1. Mo2TiTa [C2/m], on the lattice of TaWMo2: optB88-vdW N(E) within ~0.2 eV of E_F 1.208 states/eV per atom, average Fermi velocity 4.337 10⁵ m/s
2. Cu5Fe [Cmmm]: DFT-HSE06 N(E) within ~0.2 eV of E_F 0.262 states/eV per atom, spin polarization near E_F -13.61 %, maximum site-projected spin moment 3.500 μB